Computed values

Within optB88-vdW, CaTiH4 in R-3m is found to have a volume of the unit cell (hexagonal axes) of 169.0 Å³, a number of atoms in the cell of 18 and a volume per atom of 9.389 Å³.
Within GGA-PBE, tetragonal Ta2Si in I4/mcm, no. 140 is found to have a volume of the unit cell (Z = 4) of 195.0 Å³.